Simulation summary

When ScSi2 (scandium disilicide) [Fm-3m, cubic] is calculated with LDA (VWN) (remark: doubtful: it includes the strain energy of another functional's geometry), the energy relative to the Cmcm phase is 651.3 meV per atom.